Computed values

## orthorhombic La₃Pd₂Zn₂Si₄ (Immm)
r²SCAN results
free-carrier plasma frequency: 3.34 eV
RMS Fermi velocity: 3.84 ×10⁵ m/s
product of electrical resistivity ρ and carrier mean free path λ: 19.7 ×10⁻¹⁶ Ω m²
smallest principal plasma frequency: 2.76 eV
largest principal plasma frequency: 3.88 eV
product of bulk resistivity and mean free path (ρ0λ) along the optimal axis: 14.4 ×10⁻¹⁶ Ω m²

## monoclinic Tl₃MnSn₂Te₆ (C2/m)
r²SCAN+rVV10 results
EFG tensor eigenvalue Vzz for Mn: 0.39 ×10²¹ V/m²
EFG asymmetry parameter η at the Mn site: 0.24
magnitude of e²qQ/h at the Mn site: 3.11 MHz
highest Mn NQR frequency: 0.924 MHz
EFG tensor eigenvalue Vzz for Sn: 0.86 ×10²¹ V/m²
EFG asymmetry parameter η at the Sn site: 0.13

## rhombohedral Sr₂OS (R3̄m)
PBEsol+D3(BJ) results
calculated smallest direct gap: 2.774 eV

## triclinic Ni₅(PO₄)₄ (P1̄)
r²SCAN+U results
bulk modulus B0: 80 GPa

## hexagonal Sr (P6₃/mmc)
r²SCAN results
net magnetization: 0.12 μ_B/atom

## Sc4Ti3O12 (P1), at 300 K
r²SCAN results
lattice thermal conductivity (κl) along [100]: 2.6 W/m·K
LTC along the b-axis: 2.8 W/m·K
κph ∥ c: 2.8 W/m·K

## orthorhombic ZrSnO₄ (Pmmm)
HSE06 results
calculated direct band gap: 3.66 eV

## tetragonal Ca₂Au₃GaAl₄ (P4̄m2)
r²SCAN results
interband ε2 at 3 eV: 8.6
interband ε2 at 5 eV: 5.0

## trigonal LiMgPd₂Al₂ (P3̄m1)
r²SCAN results
L* (CIELAB colour): 81
a* value: 9
b* value: 25
C* (CIELAB color): 26

## orthorhombic RuIrZn₆ (Pmm2), Ru-99 Mossbauer data
r²SCAN results
Ru Mössbauer shift δ (w.r.t. Ru metal): -0.55 mm/s
quadrupole coupling eQV_zz at the Ru site: -0.15 mm/s
EFG tensor eigenvalue Vzz for Ru: -1.97 ×10²¹ V/m²
EFG asymmetry parameter η at the Ru site: 0.56

## trigonal GeSiCSn (P3m1), at 10 GPa
r²SCAN results
volume: 17.0 Å^3/atom

## monoclinic ordered Sr₀.₅Ca₀.₅O₂ (C2)
HISS results
band gap calculated with HISS: 6.19 eV
calculated smallest vertical gap relative to the band gap Eg, both from HISS: 0.54 eV

## I4/mmm K2MgH4(001) on P4/nmm CaHI(001)
r²SCAN+rVV10 with HSE06 band edges results
valence-band offset (film minus the substrate): 2.40 eV
conduction-band offset (film minus the substrate): 3.09 eV

## a-Si₀.₅La₀.₂₁Ti₀.₁₉Al₀.₁Ox
r²SCAN+rVV10 results
remark: a learned potential made the glass
harmonic specific heat at 500 K: 0.696 kJ/(kg K)
harmonic specific heat at 600 K: 0.732 kJ/(kg K)

## orthorhombic Y₂TeSe₂ (Immm)
HSE06 results
calculated direct band gap: 2.56 eV

## tetragonal AgZnAsS₄ (I4̄)
r²SCAN results
lowest ω_opt(Γ) (< 0 if imaginary): 54.73 cm-1
orientationally averaged electronic relative permittivity εr,∞: 6.685
static refractive index n(0) averaged over directions: 2.586
birefringence Δn (ne − no): -0.036

## HfTi4S8 (R-3m)
r²SCAN results
elastic stiffness C11: 160 GPa
elastic stiffness C12: 29.5 GPa
elastic stiffness C13: 43.8 GPa
elastic stiffness C33: 124 GPa
elastic stiffness C44: 54.8 GPa
elastic stiffness C14: -14.8 GPa

## tetragonal CrFe₂ (I4/mmm)
r²SCAN results
free-carrier plasma energy without interband screening: 4.04 eV
minimum principal-axis bare plasma energy ħω_p,min: 3.59 eV
energy of the lowest-lying plasmon: 7.06 eV
solar-weighted absorptance of an optically thick sample: 43 %
luminous transmittance of a 10 nm thick film: 18 %
width of the hyperbolic frequency range: 0.00 eV

## orthorhombic V₂MoCr₃ (Cmmm)
r²SCAN results
Fermi-level DOS projected onto V 3d orbitals (per eV per V atom): 0.83
Fermi-level DOS projected onto Mo 4d orbitals (per eV per Mo atom): 0.35
Fermi-level DOS projected onto Cr 3d orbitals (per eV per Cr atom): 0.52

## monoclinic CoPtS₄ (C2/m)
r²SCAN+rVV10 results
first-neighbor distance r(Co–S): 2.24 Å
first-neighbor distance r(Pt–S): 2.36 Å

## (011̄2) rhombohedral ordered Mg₀.₅Cd₀.₅O surface (R3̄m), top layer O, then MgCd, from the bulk band edges
HSE06 results
E_vac − E_CBM: 5.51 eV

## triclinic PbSi₃Ge₈ (P1)
r²SCAN results
volume: 23.3 Å^3/atom

## BaAg2Sb2 (P4/nmm)
r²SCAN+rVV10 results
resistivity–mean free path product along the worst axis: 66.5 ×10⁻¹⁶ Ω m²

## triclinic CAs₂O₅ (P1)
r²SCAN+rVV10 and r²SCAN results
strongest IR peak position: 1647 cm-1
integrated IR intensity (strongest peak): 1606 km/mol
infrared intensity sum: 6940 km/mol
highest polar LO phonon frequency: 1716 cm-1